Calculated properties

r2SCAN predicts that RbCo2H6 (Fd-3m, cubic) has a unit cell volume (72 atoms) of 609.1 Å³.
PBEsol predicts that Ir4Fe (R-3m, rhombohedral) has a unit-cell volume (hexagonal axes) of 203.3 Å³, a number of formula units Z of 3 and a volume per atom of 13.55 Å³.
rigid-ion Morse (force field) predicts that SrCaO2 (P4/mmm, tetragonal) has a unit cell volume of 61.35 Å³ and a number of formula units Z of 1.
BEEF-vdW gives CsLiGeF6 (P312, trigonal) a volume of the conventional unit cell of 160.5 Å³, a number of formula units Z of 1 and a volume per atom of 17.84 Å³.
r2SCAN predicts that GdPt2 (Fd-3m, cubic) has a unit cell volume of 452.4 Å³ and a number of formula units Z of 8.
rev-vdW-DF2 predicts that Pr4Ge2Cl3 (P-3m1, trigonal) has a cell volume (Z = 1) of 253.8 Å³ and a volume per atom of 28.20 Å³.
LDA predicts that BaZnBiH (P3m1, trigonal) has a cell volume of 91.35 Å³, a number of formula units Z of 1 and a volume per atom of 22.84 Å³.
HSE06 predicts that CoNiGeSi (Pmc21) has a volume of the conventional unit cell (8 atoms) of 98.01 Å³.
GAM predicts that Fe2Al (P-3m1) has a unit-cell volume (3 atoms) of 38.01 Å³ and a volume per atom of 12.67 Å³.
PBEsol gives MgHfNi4 (F-43m, cubic) a cell volume V of 308.2 Å³ and a number of formula units Z of 4.
MS1 gives Ti2PdSi2 (Immm, orthorhombic) a unit cell volume of 149.2 Å³ and a number of atoms in the cell of 10.
PBEsol predicts that Y3ScIr4 (P4/mmm, tetragonal) has a unit cell volume of 148.3 Å³ and a number of formula units Z of 1.
PBEsol gives InAlO3 (R3m) a cell volume V (hexagonal axes) of 163.9 Å³ and a number of atoms in the cell of 15.
r2SCAN gives Ti3AuAl2 (P4/mmm, tetragonal) a unit cell volume of 98.28 Å³, a number of atoms in the cell of 6 and a volume per atom of 16.38 Å³.
r2SCAN predicts that LiZr3N4 (Pm-3m, cubic) has a unit cell volume (8 atoms) of 91.68 Å³.
r2SCAN+SOC predicts that PdAgSn4 (P4/mmm, tetragonal) has a unit cell volume of 144.3 Å³, a number of formula units Z of 1 and a volume per atom of 24.05 Å³.
LDA gives LiAg (R-3m, rhombohedral) a unit cell volume (hexagonal axes, Z = 3) of 90.49 Å³.
PBEsol predicts that Ga2PAs (Ima2, orthorhombic) has a cell volume V (32 atoms) of 682.8 Å³ and a volume per atom of 21.34 Å³.
HSE06 gives Cd4Te2SSe (Cm) a volume of the conventional unit cell of 497.6 Å³ and a number of atoms in the cell of 16.
PET-MAD-S 1.6 (machine-learned potential) predicts that tetragonal PtS has a conventional cell volume (Z = 2) of 74.53 Å³.
r2SCAN gives Ba2Mg10Ge7 (I4/mmm, tetragonal) a cell volume V of 878.6 Å³, a number of formula units Z of 2 and a volume per atom of 23.12 Å³.
optB88-vdW predicts that rock-salt ZrN (Fm-3m) has a cell volume V of 97.14 Å³ and a number of formula units Z of 4.
PBE gives Ag2InGaTe4 (Fmm2, orthorhombic) a unit cell volume of 1066 Å³, a number of formula units Z of 4 and a volume per atom of 33.30 Å³.
r2SCAN+rVV10 predicts that Rb6LuS4 (P63mc, hexagonal) has a volume of the conventional unit cell of 785.2 Å³ and a number of atoms in the cell of 22.